DFT results

Cr₃MoHf₂ (No. 166) was studied in r2SCAN, where its energy above hull (E_hull) equals 83 meV atom⁻¹, its cohesion energy equals 4.76 eV per atom, its density of states at the Fermi level equals 0.56 per eV per atom, its unenhanced Sommerfeld coefficient γ equals 7.98 mJ/(mol K²), its density ρ equals 10.6 g/cm³ and its formation energy per atom including spin-orbit coupling equals 0.037 eV per atom.
Ag₂NiMg₄ (No. 166) was studied in r2SCAN, where its energy above hull (E_hull) equals 83 meV atom⁻¹, its cohesion energy equals 2.55 eV per atom, its density of states at the Fermi level equals 0.38 per eV per atom, its unenhanced Sommerfeld coefficient γ equals 6.30 mJ/(mol K²) and its density ρ equals 4.76 g/cm³.
Within r2SCAN, post-perovskite IrCaO₃ is found to have an energy above hull (E_hull) of 0.0 meV atom⁻¹, a cohesion energy of 5.45 eV per atom, a density of states at the Fermi level of 0.24 per eV per atom, an unenhanced Sommerfeld coefficient γ of 2.80 mJ/(mol K²), a density ρ of 8.24 g/cm³ and a formation energy per atom including spin-orbit coupling of -1.920 eV per atom.
CuMn2Se2S2 (F-43m) was studied in r2SCAN, where its energy above hull (E_hull) equals 8 meV atom⁻¹, its cohesion energy equals 3.76 eV per atom, its density of states at the Fermi level equals 0.36 per eV per atom, its unenhanced Sommerfeld coefficient γ equals 6.02 mJ/(mol K²) and its density ρ equals 4.98 g/cm³.
Within r2SCAN, Pd₅Mg (No. 12) is found to have an energy above hull (E_hull) of 2 meV atom⁻¹, a cohesion energy of 4.03 eV per atom, a density of states at the Fermi level of 1.21 per eV per atom, an unenhanced Sommerfeld coefficient γ of 17.04 mJ/(mol K²) and a density ρ of 10.21 g/cm³.
Ir₃NiZr₂Si₄ (No. 115) was studied in r2SCAN, where its energy above hull (E_hull) equals 48 meV atom⁻¹, its cohesion energy equals 6.54 eV per atom, its density of states at the Fermi level equals 0.43 per eV per atom, its unenhanced Sommerfeld coefficient γ equals 10.1 mJ/(mol K²), its density ρ equals 10.12 g/cm³ and its formation energy per atom including spin-orbit coupling equals -0.928 eV per atom.
Within r2SCAN, CuFe₂Ti₃ (No. 123) is found to have an energy above hull (E_hull) of 27 meV atom⁻¹, a cohesion energy of 4.72 eV per atom, a density of states at the Fermi level of 0.77 per eV per atom, an unenhanced Sommerfeld coefficient γ of 10.86 mJ/(mol K²) and a density ρ of 6.45 g/cm³.
Within r2SCAN, Rh₆CrMo (No. 123) is found to have an energy above hull (E_hull) of 14 meV atom⁻¹, a cohesion energy of 5.41 eV per atom, a density of states at the Fermi level of 0.84 per eV per atom, an unenhanced Sommerfeld coefficient γ of 15.76 mJ/(mol K²) and a density ρ of 11.49 g/cm³.
ScNi4Pt (F-43m) was studied in r2SCAN, where its energy above hull (E_hull) equals 18 meV atom⁻¹, its cohesion energy equals 5.16 eV per atom, its density of states at the Fermi level equals 0.96 per eV per atom, its unenhanced Sommerfeld coefficient γ equals 13.56 mJ/(mol K²), its density ρ equals 10.43 g/cm³ and its formation energy per atom including spin-orbit coupling equals -0.432 eV per atom.
Experiment gives Fe8N (I4/mmm) a density of 7.41 g/cm³ (α''). Fe₈N (No. 139) was studied in r2SCAN, where its energy above hull (E_hull) equals 0.0 meV atom⁻¹, its cohesion energy equals 4.74 eV per atom, its density of states at the Fermi level equals 0.36 per eV per atom, its unenhanced Sommerfeld coefficient γ equals 7.65 mJ/(mol K²) and its density ρ equals 7.58 g/cm³.
AgTi₂N (No. 166) was studied in r2SCAN, where its energy above hull (E_hull) equals 77 meV atom⁻¹, its cohesion energy equals 5.27 eV per atom, its density of states at the Fermi level equals 0.28 per eV per atom, its unenhanced Sommerfeld coefficient γ equals 2.64 mJ/(mol K²) and its density ρ equals 6.65 g/cm³.
Within r2SCAN, AuY₆Se₂S₃ (No. 12) is found to have an energy above hull (E_hull) of 8 meV atom⁻¹, a cohesion energy of 5.47 eV per atom, a density of states at the Fermi level of 0.37 per eV per atom, an unenhanced Sommerfeld coefficient γ of 10.4 mJ/(mol K²), a density ρ of 5.95 g/cm³ and a formation energy per atom including spin-orbit coupling of -1.982 eV per atom.
Within r2SCAN, ZnPt₁₂Sb₃ (No. 123) is found to have an energy above hull (E_hull) of 81 meV atom⁻¹, a cohesion energy of 5.05 eV per atom, a density of states at the Fermi level of 0.41 per eV per atom, an unenhanced Sommerfeld coefficient γ of 15.5 mJ/(mol K²), a density ρ of 17.76 g/cm³ and a formation energy per atom including spin-orbit coupling of -0.182 eV per atom.
Within r2SCAN, Ga₂Pd₂LaBa (No. 164) is found to have an energy above hull (E_hull) of 50 meV atom⁻¹, a cohesion energy of 4.06 eV per atom, a density of states at the Fermi level of 0.64 per eV per atom, an unenhanced Sommerfeld coefficient γ of 9.06 mJ/(mol K²) and a density ρ of 6.95 g/cm³.
Within r2SCAN, Ti₂Sb (No. 139) is found to have an energy above hull (E_hull) of 0.0 meV atom⁻¹, a cohesion energy of 4.52 eV per atom, a density of states at the Fermi level of 0.74 per eV per atom, an unenhanced Sommerfeld coefficient γ of 5.19 mJ/(mol K²), a density ρ of 6.35 g/cm³ and a formation energy per atom including spin-orbit coupling of -0.545 eV per atom.
AlVZr (No. 99) was studied in r2SCAN, where its energy above hull (E_hull) equals 115 meV atom⁻¹, its cohesion energy equals 4.93 eV per atom, its density of states at the Fermi level equals 0.60 per eV per atom, its unenhanced Sommerfeld coefficient γ equals 4.20 mJ/(mol K²) and its density ρ equals 5.39 g/cm³.
Within r2SCAN+rVV10, Y₂SeBr₂ (No. 166) is found to have an energy above hull (E_hull) of 0.0 meV atom⁻¹, a cohesion energy of 4.86 eV per atom, a density of states at the Fermi level of 0.38 per eV per atom, an unenhanced Sommerfeld coefficient γ of 4.45 mJ/(mol K²) and a density ρ of 5.04 g/cm³.
Within r2SCAN+rVV10, BaTeSe3 (P21/c) is found to have an energy above hull (E_hull) of 32 meV atom⁻¹, a cohesion energy of 3.57 eV per atom, a density of states at the Fermi level of 0.17 per eV per atom, an unenhanced Sommerfeld coefficient γ of 2.00 mJ/(mol K²), a density ρ of 5.53 g/cm³ and a formation energy per atom including spin-orbit coupling of -0.999 eV per atom.
Within r2SCAN, HfZr3Pt2 (P4mm) is found to have an energy above hull (E_hull) of 49 meV atom⁻¹, a cohesion energy of 6.58 eV per atom, a density of states at the Fermi level of 0.47 per eV per atom, an unenhanced Sommerfeld coefficient γ of 6.66 mJ/(mol K²), a density ρ of 11.8 g/cm³ and a formation energy per atom including spin-orbit coupling of -0.774 eV per atom.
Experiment gives NiAl (Pm-3m) a density of 5.869 g/cm³. Within r2SCAN, NiAl (C2/m) is found to have an energy above hull (E_hull) of 96 meV atom⁻¹, a cohesion energy of 4.70 eV per atom, a density of states at the Fermi level of 0.36 per eV per atom, an unenhanced Sommerfeld coefficient γ of 1.70 mJ/(mol K²) and a density ρ of 5.63 g/cm³.
Within r2SCAN+rVV10, Sc₃MnK₃Te₈ (No. 166) is found to have an energy above hull (E_hull) of 52 meV atom⁻¹, a cohesion energy of 3.81 eV per atom, a density of states at the Fermi level of 0.23 per eV per atom, an unenhanced Sommerfeld coefficient γ of 8.2 mJ/(mol K²), a density ρ of 4.46 g/cm³ and a formation energy per atom including spin-orbit coupling of -1.214 eV per atom.
Experiment gives K4Si23 (Pm-3n) a density of 2.39 g/cm³ (single crystal, directly measured, not X-ray density). K₄Si₂₃ clathrate was studied in r2SCAN, where its energy above hull (E_hull) equals 11 meV atom⁻¹, its cohesion energy equals 4.13 eV per atom, its density of states at the Fermi level equals 0.37 per eV per atom, its unenhanced Sommerfeld coefficient γ equals 23.5 mJ/(mol K²) and its density ρ equals 2.44 g/cm³.
PtIr₅V₂ (No. 38) was studied in r2SCAN, where its energy above hull (E_hull) equals 25 meV atom⁻¹, its cohesion energy equals 6.85 eV per atom, its density of states at the Fermi level equals 0.51 per eV per atom, its unenhanced Sommerfeld coefficient γ equals 9.68 mJ/(mol K²), its density ρ equals 18.8 g/cm³ and its formation energy per atom including spin-orbit coupling equals -0.518 eV per atom.
Ga₇Cu₂Ca₃ (No. 166) was studied in r2SCAN, where its energy above hull (E_hull) equals 65 meV atom⁻¹, its cohesion energy equals 3.24 eV per atom, its density of states at the Fermi level equals 0.33 per eV per atom, its unenhanced Sommerfeld coefficient γ equals 9.4 mJ/(mol K²) and its density ρ equals 5.52 g/cm³.
Within r2SCAN, TaIr2 (I41/amd) is found to have an energy above hull (E_hull) of 0.0 meV atom⁻¹, a cohesion energy of 8.12 eV per atom, a density of states at the Fermi level of 0.38 per eV per atom, an unenhanced Sommerfeld coefficient γ of 2.73 mJ/(mol K²), a density ρ of 20.57 g/cm³ and a formation energy per atom including spin-orbit coupling of -0.726 eV per atom.
KYCuS3 (P21/m) was studied in r2SCAN+rVV10, where its energy above hull (E_hull) equals 89 meV atom⁻¹, its cohesion energy equals 4.58 eV per atom, its density of states at the Fermi level equals 0.54 per eV per atom, its unenhanced Sommerfeld coefficient γ equals 7.62 mJ/(mol K²) and its density ρ equals 3.27 g/cm³.
Within r2SCAN+rVV10, Ag₂SbSe₃ (No. 36) is found to have an energy above hull (E_hull) of 123 meV atom⁻¹, a cohesion energy of 2.94 eV per atom, a density of states at the Fermi level of 0.63 per eV per atom, an unenhanced Sommerfeld coefficient γ of 8.82 mJ/(mol K²), a density ρ of 5.63 g/cm³ and a formation energy per atom including spin-orbit coupling of -0.065 eV per atom.
GaAu₂Ba (No. 62) was studied in r2SCAN, where its energy above hull (E_hull) equals 66 meV atom⁻¹, its cohesion energy equals 3.56 eV per atom, its density of states at the Fermi level equals 0.26 per eV per atom, its unenhanced Sommerfeld coefficient γ equals 2.48 mJ/(mol K²), its density ρ equals 10.25 g/cm³ and its formation energy per atom including spin-orbit coupling equals -0.632 eV per atom.
Within r2SCAN+rVV10, K3Np2HfS6 (C2/m) is found to have an energy above hull (E_hull) of 29 meV atom⁻¹, a cohesion energy of 4.99 eV per atom, a density of states at the Fermi level of 0.34 per eV per atom, an unenhanced Sommerfeld coefficient γ of 9.6 mJ/(mol K²), a density ρ of 5.34 g/cm³ and a formation energy per atom including spin-orbit coupling of -1.813 eV per atom.
Ba2Zn2GeSi (P-6m2) was studied in r2SCAN, where its energy above hull (E_hull) equals 1 meV atom⁻¹, its cohesion energy equals 3.13 eV per atom, its density of states at the Fermi level equals 0.19 per eV per atom, its unenhanced Sommerfeld coefficient γ equals 2.64 mJ/(mol K²) and its density ρ equals 5.14 g/cm³.
Within r2SCAN, Ir₃TiLa₂Si₄ (No. 115) is found to have an energy above hull (E_hull) of 76 meV atom⁻¹, a cohesion energy of 6.25 eV per atom, a density of states at the Fermi level of 0.68 per eV per atom, an unenhanced Sommerfeld coefficient γ of 16.1 mJ/(mol K²), a density ρ of 9.26 g/cm³ and a formation energy per atom including spin-orbit coupling of -0.987 eV per atom.
Within r2SCAN, Ca2Rh3Si5 (C2/c) is found to have an energy above hull (E_hull) of 7 meV atom⁻¹, a cohesion energy of 5.23 eV per atom, a density of states at the Fermi level of 0.28 per eV per atom, an unenhanced Sommerfeld coefficient γ of 6.5 mJ/(mol K²) and a density ρ of 5.35 g/cm³.